With r2SCAN, we obtain for HgBi2O4 [C2/m, monoclinic] an E_form of -0.99 eV per atom.